Crystal, Symmetry, Method, Result, measured
C20H22Cl2CuN2O2, "P-1, No. 2", r2SCAN+rVV10, hole effective mass along a direction 17° from [1−11] 3.0 m_e; mh* (23° from b) 8.2 m_e; hole effective mass along a direction 17° from [11−1] 22 m_e, -
SrNbF6, "R-3m, No. 166", r2SCAN, m* of holes parallel to the (001) plane 24 m_e, -
KCaF3, Pnma, r2SCAN, hole effective mass along the b axis 17 m_e; hole effective mass along c 17 m_e; effective mass of holes in the a direction 18 m_e, -
MgCd(AsO4)F, "C2/c, No. 15", r2SCAN, hole effective mass along the b axis 5.0 m_e; mh at 2° to the (100) plane normal 5.2 m_e; valence-band hole effective mass at an angle of 2° to c 21 m_e, -
SnGe2O4, "P42/mbc, No. 135", r2SCAN, m* of holes parallel to the (001) plane 1.5 m_e; hole effective mass along c 1.2 m_e, -
alpha-HgI2, P42/nmc, r2SCAN+rVV10, m* of holes parallel to the (001) plane 0.88 m_e; hole effective mass along c 1.1 m_e, "HgI2 (phase not stated): hole mass = 1.03 m_e (single crystal, in the basal plane, 1.2 K, cyclotron resonance), hole mass = 1.55 m_e (along c, polaron mass, at 5 K or lower, cyclotron resonance)"
C12H8N6, P21/c, r2SCAN+rVV10, hole effective mass along the b axis 2.6 m_e; effective mass of holes in the a direction 11 m_e, -
C10H8ClNO, P-1, r2SCAN+rVV10, mh* (5° from b) 3.7 m_e; effective mass of holes at 14° to the ab-plane normal 18 m_e; hole effective mass at 22 degrees from the crystallographic a direction 34 m_e, -
Cs2NaMg2H7, "I4/mmm, No. 139", r2SCAN+rVV10, m* of holes parallel to the (001) plane 0.81 m_e; hole effective mass along c 4.6 m_e, -
C24H16CuF6O4, "P-1, No. 2", r2SCAN+rVV10, hole effective mass at 14 degrees from the crystallographic a direction 17 m_e, -
Mn2GaCr3O8, "R-3m, No. 166", r2SCAN+U, m* of holes parallel to the (001) plane 2.5 m_e; hole effective mass along c 0.88 m_e, -
C2H4N4S, "P21/c, No. 14", r2SCAN+rVV10, effective mass of holes at 10° to the ab-plane normal 4.2 m_e; hole effective mass along the b axis 4.3 m_e; hole effective mass at 10 degrees from the crystallographic a direction 10 m_e, -
C7H3N2NaO6, "P3121, No. 152", r2SCAN+rVV10, hole effective mass along c 30 m_e, -
RbBe4(BO3)3, "Pnma, No. 62", r2SCAN, hole effective mass along the b axis 5.8 m_e; hole effective mass along c 6.7 m_e; effective mass of holes in the a direction 14 m_e, -
Sn2Sb2Te4S, "P-3m1, No. 164", r2SCAN+rVV10, m* of holes parallel to the (001) plane 0.085 m_e; hole effective mass along c 0.19 m_e, -
RbK2Gd(PO4)2, P-3m1, r2SCAN, m* of holes parallel to the (001) plane 7.3 m_e; hole effective mass along c 3.9 m_e, -
LaCu3S3, P-31m, r2SCAN, m* of holes parallel to the (001) plane 0.67 m_e; hole effective mass along c 1.5 m_e, -
MgNb2Co3Bi3, Cc, r2SCAN, valence-band hole effective mass at an angle of 7° to c 1.6 m_e; hole effective mass along the b axis 8.2 m_e; mh at 7° to the (100) plane normal 10 m_e, -
TlS2O6F2, "P-3, No. 147", r2SCAN+rVV10, m* of holes parallel to the (001) plane 8.1 m_e, -
WMoTe2Se2, P-6m2, r2SCAN+rVV10, m* of holes parallel to the (001) plane 0.93 m_e; hole effective mass along c 11 m_e, -
RaPtPoO6, P312, r2SCAN, m* of holes parallel to the (001) plane 2.8 m_e; hole effective mass along c 4.4 m_e, -
NiSe3O9, Cc, r2SCAN+U, hole effective mass along the b axis 5.1 m_e; effective mass of holes at 6° to the ab-plane normal 8.2 m_e; hole effective mass at 6 degrees from the crystallographic a direction 29 m_e, -
Cs2Pt(IO3)6, "R-3, No. 148", r2SCAN, m* of holes parallel to the (001) plane 7.6 m_e; hole effective mass along c 8.4 m_e, -
SiOF2, "Pnna, No. 52", r2SCAN+rVV10, hole effective mass along the b axis 4.6 m_e; effective mass of holes in the a direction 17 m_e, -
BeHCl, "Cmc21, No. 36", r2SCAN+rVV10, hole effective mass along the b axis 1.8 m_e; hole effective mass along c 1.9 m_e; effective mass of holes in the a direction 2.0 m_e, -
Sr5As2OSe, "Cmc21, No. 36", r2SCAN+rVV10, effective mass of holes in the a direction 0.17 m_e; hole effective mass along c 1.6 m_e; hole effective mass along the b axis 5.0 m_e, -
La2InN3, "C2/c, No. 15", r2SCAN, hole effective mass at 18 degrees from the crystallographic a direction 1.4 m_e; effective mass of holes at 18° to the ab-plane normal 1.9 m_e; hole effective mass along the b axis 4.1 m_e, -
Hf2FePdBi2, "I-42d, No. 122", r2SCAN, m* of holes parallel to the (001) plane 1.3 m_e; hole effective mass along c 3.4 m_e, -
Na2ErWO4(PO4), Ibca, r2SCAN, hole effective mass along the b axis 8.4 m_e; effective mass of holes in the a direction 8.7 m_e; hole effective mass along c 28 m_e, -
RbNbO(SO4)2, "Pnma, No. 62", r2SCAN, hole effective mass along the b axis 13 m_e, -
Bi3GaS6, Cmc21, r2SCAN+rVV10, hole effective mass along c 1.2 m_e; effective mass of holes in the a direction 1.5 m_e; hole effective mass along the b axis 4.3 m_e, -
Na2Co(CO3)(SO4), P21, r2SCAN+U, effective hole mass mh along the reciprocal axis a* 9.7 m_e, -